Computed values

At the r²SCAN level, Tl2WO4 (space group P-1) shows a cell volume V of 255.6 Å³ and a number of atoms in the cell of 14.